Calculated properties

trigonal Cs₃RbTl₂F₉ (P-3m1) | r2SCAN | mean atomic volume: 22 Å3/atom